Simulation summary

DFT-r2SCAN run on Zr3Si2 (P4/mbm) finished: conventional cell volume (Z = 2) = 187.3 Å³
DFT-PBEsol run on CsClI6 (R-3m) finished: conventional cell volume (hexagonal axes) = 1059 Å³, number of atoms in the cell = 24
DFT (LDA) run on CoN (F-43m) finished: conventional cell volume (8 atoms) = 72.66 Å³, volume per atom = 9.083 Å³
SG4 run on AgTaWMo (Cmm2) finished: conventional cell volume = 130.3 Å³, number of formula units Z = 2
DFT-r2SCAN run on RuPt4NiSi4 (Amm2) finished: conventional cell volume = 285.4 Å³, number of formula units Z = 2, volume per atom = 14.27 Å³
PET-OMat-S (machine-learned potential) run on V7Ge (I4/mmm) finished: conventional cell volume (16 atoms) = 217.0 Å³
DFT-PBEsol run on KSrBi2O6 (Pmc21) finished: conventional cell volume = 300.0 Å³, number of atoms in the cell = 20, volume per atom = 15.00 Å³
DFT-r2SCAN run on Hf3WAl2 (P-3m1) finished: conventional cell volume (Z = 1) = 110.8 Å³
DFT-PBEsol run on InAl4PSb4 (R3m) finished: conventional cell volume (hexagonal axes) = 852.6 Å³, number of atoms in the cell = 30
SevenNet-l3i5 (machine-learned potential) run on Cs3RbAuI2Cl (Pm) finished: conventional cell volume (8 atoms) = 411.0 Å³, volume per atom = 51.38 Å³
DFT-r2SCAN run on Sc3Rh2Pt (P4/mmm) finished: conventional cell volume (Z = 1) = 101.7 Å³
r2SCAN+rVV10 run on δ-TaNO finished: conventional cell volume = 155.9 Å³, number of formula units Z = 4, volume per atom = 12.99 Å³